DFT results

Task: estimate the PBEsol with the coupling to phonons result for LaIr2Al (R-3m).
Answer: linear specific heat coefficient 6.19 mJ/(mol K²)

Q: What does PBEsol with the coupling to phonons give for MgNb2MoH4 (P4/mmm)?
A: The linear specific heat coefficient is 9.47 mJ/(mol K²).

Task: estimate the PBEsol with the coupling to phonons result for CrB-type calcium monosilicide.
Answer: linear specific heat coefficient 2.62 mJ/(mol K²)

Task: estimate the PBEsol with the coupling to phonons result for LiZr3P4 (Pm-3m).
Answer: linear specific heat coefficient 8.57 mJ/(mol K²)

Q: What does PBEsol with the coupling to phonons give for RhCd2 (P4/mmm)?
A: The linear specific heat coefficient is 2.62 mJ/(mol K²).

Task: estimate the PBEsol with the coupling to phonons result for CuAl4 (P4/mcc).
Answer: linear specific heat coefficient 7.48 mJ/(mol K²)

Q: What does PBEsol with the coupling to phonons give for ScBeSi (P-6m2)?
A: The linear specific heat coefficient is 3.60 mJ/(mol K²).

Task: estimate the PBEsol with the coupling to phonons result for pyrite-type palladium diarsenide.
Answer: linear specific heat coefficient 1.32 mJ/(mol K²)

Task: estimate the PBEsol with the coupling to phonons result for TaNb2MoCo2 (Fmm2).
Answer: linear specific heat coefficient 18.04 mJ/(mol K²)

Q: What does PBEsol with the coupling to phonons give for Lu2Au3Hg (P4mm)?
A: The linear specific heat coefficient is 3.67 mJ/(mol K²).

Q: What does PBEsol with the coupling to phonons give for SrLuAu4 (P4/mmm)?
A: The linear specific heat coefficient is 7.24 mJ/(mol K²).

Q: What does PBEsol with the coupling to phonons give for LiScRuSn (F-43m)?
A: The linear specific heat coefficient is 10.76 mJ/(mol K²).